formula; space group; theory; result
YAl₃N₄; C2/m, No. 12; MACE-MPA-0 (machine-learned potential); "volume of the conventional unit cell 391.4 Å³; number of formula units Z 4"
ThNi₂Si₂; I4/mmm, No. 139; DFT (r2SCAN); "volume of the conventional unit cell 157.7 Å³; number of formula units Z 2"
V₅Cu; P2/m, No. 10; DFT (r2SCAN); "cell volume V 77.76 Å³; number of formula units Z 1; volume per atom 12.96 Å³"
MgPd₃; Pmmn, No. 59; DFT (r2SCAN); "volume of the unit cell 122.4 Å³; number of formula units Z 2; volume per atom 15.29 Å³"
TlVF₆; P4₂/mcm, No. 132; DFT (r2SCAN); volume of the conventional unit cell (16 atoms) 269.0 Å³
Zr₂RuNb₂N₅; R3m, No. 160; PET-OMAD-S (machine-learned potential); unit cell volume (hexagonal axes, 30 atoms) 322.1 Å³
HfTi₃N₄Br₄; Pm, No. 6; r2SCAN+D3(BJ); volume of the unit cell (12 atoms) 200.0 Å³
Na3LiCl3Br; P4/mmm; DFT (PBEsol); "volume of the unit cell 174.7 Å³; number of atoms in the cell 8"